Measured properties

Q: What conventional cell volume has been measured for V3Pt (cubic, Pm-3n, 8 atoms per cell)?
A: 111.1 Å³, or 13.89 Å³ per atom.